Simulation summary

Within PBE, the sodium gold silicide NaAu3Si2 (P6/mmm, hexagonal) is found to have a unit cell volume of 121.3 Å³ and a number of formula units Z of 1.

Within PBEsol, the hafnium tungsten titanium oxide Hf2WTiO8 (Pm, monoclinic) is found to have a conventional cell volume of 139.5 Å³ and a number of atoms in the cell of 12.

Within PBEsol, LaNi2GeSb (P4/nmm, tetragonal) is found to have a cell volume (10 atoms) of 180.7 Å³ and a volume per atom of 18.07 Å³.

AlGa4As5 (R3m) was studied in GFN1-xTB (tight binding), where its unit cell volume (hexagonal axes) equals 706.9 Å³ and its number of formula units Z equals 3.